Simulation summary

| formula | theory | remark | result |
|---|---|---|---|
| WC(10-10)/tetragonal PbTiO3(100) interface | r2SCAN+rVV10 | this method failed a lab check: work of separation | work of separation 1.39 J/m2 |
| Sb(0001) on Ca-ended CaTiO3(010) (orthorhombic perovskite structure) | r2SCAN+rVV10 | this method failed a lab check: a work of adhesion's change between two substrates | work of separation 0.370 J/m2; interfacial work of adhesion (bounded above by 2γ of the metal) 0.368 J/m2; contact angle 77.0 degrees |